DFT results

According to r2SCAN, La6ScIn2 (C2/m, #12) has a free-carrier plasma frequency of 1.74 eV, a root mean square (RMS) electron velocity on the Fermi surface of 2.18 ×10⁵ m/s, a ρλ of 38.6 ×10⁻¹⁶ Ω m², a plasma frequency along the direction where it is lowest of 1.39 eV, a maximum plasma energy ħω_p of 2.18 eV and a ρλ along the most favorable axis of 27.3 ×10⁻¹⁶ Ω m². According to r2SCAN + SOC, p-type conduction in Sr2Bi2O5 (P21/m, #11) has a maximum S²σ/τ at 300 K of 12 ×10¹⁰ W/(m K² s), a maximum S²σ/τ at 600 K of 29 ×10¹⁰ W/(m K² s) and a maximum S²σ/τ at 900 K of 36 ×10¹⁰ W/(m K² s).